First-principles data

Q: What does DFT (r2SCAN) give for Mo$_{4}$CoPt$_{2}$Ni (space group No. 38)?
A: The cell volume is 225.8 Å³ and the number of atoms in the cell is 16.

Task: estimate the DFT (r2SCAN) result for sodium hexatitanate (space group No. 12).
Answer: cell volume 512.0 Å³ and number of atoms in the cell 42

Task: estimate the r2SCAN+rVV10 result for AgAl4Sb3Te2 (space group I-4m2).
Answer: cell volume (20 atoms) 593.0 Å³ and volume per atom 29.65 Å³

Task: estimate the DFT (r2SCAN) result for cadmium selenide (space group No. 152) (remark: doubtful).
Answer: cell volume 153.1 Å³ and number of atoms in the cell 6

Q: What does DFT (r2SCAN) give for MgCu2SiS2Se2 (space group C2)?
A: The cell volume is 322.9 Å³, the number of formula units Z is 2 and the volume per atom is 20.18 Å³.

Task: estimate the DFT-PBEsol result for Sr$_{3}$Zr$_{2}$SnO$_{9}$ (space group No. 123).
Answer: cell volume 208.5 Å³, number of atoms in the cell 15 and volume per atom 13.90 Å³

Task: estimate the GFN1-xTB (tight binding) result for monoclinic InGaAl2P4 (space group Pm).
Answer: cell volume (16 atoms) 363.4 Å³

Q: What does r2SCAN+rVV10 give for Ag$_{4}$Mg$_{13}$In$_{2}$GeTe$_{20}$ (space group No. 82)?
A: The cell volume is 2650 Å³ and the number of formula units Z is 2.